{"compound": "intermetallic SrAu3Zn2", "space_group": "P6/mmm", "method": "DFT-r2SCAN", "imaginary part of the interband dielectric function at 0.5 eV": 36, "imaginary part of the interband dielectric function at 0.75 eV": 64, "imaginary part of the interband dielectric function at 1 eV": 40, "imaginary part of the interband dielectric function at 1.25 eV": 19, "imaginary part of the interband dielectric function at 1.5 eV": 10, "imaginary part of the interband dielectric function at 2 eV": 6.0}
{"compound": "intermetallic SrPt2In2", "space_group": "C2/m", "method": "DFT-r2SCAN", "imaginary part of the interband dielectric function at 0.5 eV": 69, "imaginary part of the interband dielectric function at 0.75 eV": 61, "imaginary part of the interband dielectric function at 1 eV": 37, "imaginary part of the interband dielectric function at 1.25 eV": 28, "imaginary part of the interband dielectric function at 1.5 eV": 20, "imaginary part of the interband dielectric function at 2 eV": 15}
{"compound": "intermetallic BaIn2Sn4", "space_group": "Cmmm", "method": "DFT-r2SCAN", "imaginary part of the interband dielectric function at 0.5 eV": 100, "imaginary part of the interband dielectric function at 0.75 eV": 84, "imaginary part of the interband dielectric function at 1 eV": 51, "imaginary part of the interband dielectric function at 1.25 eV": 36, "imaginary part of the interband dielectric function at 1.5 eV": 31, "imaginary part of the interband dielectric function at 2 eV": 20}
{"compound": "Ag2Ga2Sn", "space_group": "P4/mbm", "method": "DFT-r2SCAN", "imaginary part of the interband dielectric function at 3 eV": 7.0, "imaginary part of the interband dielectric function at 5 eV": 2.7}
{"compound": "intermetallic YScRh2", "space_group": "P4/mmm", "method": "DFT-r2SCAN", "imaginary part of the interband dielectric function at 0.5 eV": 83, "imaginary part of the interband dielectric function at 0.75 eV": 46, "imaginary part of the interband dielectric function at 1 eV": 35, "imaginary part of the interband dielectric function at 1.25 eV": 21, "imaginary part of the interband dielectric function at 1.5 eV": 15, "imaginary part of the interband dielectric function at 2 eV": 9.8}
{"compound": "Y3Ag2Ge4", "space_group": "C2/m", "method": "DFT-r2SCAN", "imaginary part of the interband dielectric function at 3 eV": 14, "imaginary part of the interband dielectric function at 5 eV": 8.5}
{"compound": "ZrFePt2", "space_group": "P4/mmm", "method": "DFT-r2SCAN", "imaginary part of the interband dielectric function at 0.5 eV": 19, "imaginary part of the interband dielectric function at 0.75 eV": 20, "imaginary part of the interband dielectric function at 1 eV": 24, "imaginary part of the interband dielectric function at 1.25 eV": 25, "imaginary part of the interband dielectric function at 1.5 eV": 29, "imaginary part of the interband dielectric function at 2 eV": 32}
{"compound": "intermetallic Ca4In5Ga2", "space_group": "P2/m", "method": "DFT-r2SCAN", "imaginary part of the interband dielectric function at 0.5 eV": 77, "imaginary part of the interband dielectric function at 0.75 eV": 53, "imaginary part of the interband dielectric function at 1 eV": 38, "imaginary part of the interband dielectric function at 1.25 eV": 28, "imaginary part of the interband dielectric function at 1.5 eV": 21, "imaginary part of the interband dielectric function at 2 eV": 15}